## In4SbSe3 (I4/mmm)
PET-OMAD-S (machine-learned potential) results
volume of the unit cell: 400.5 Å³
number of atoms in the cell: 16
volume per atom: 25.03 Å³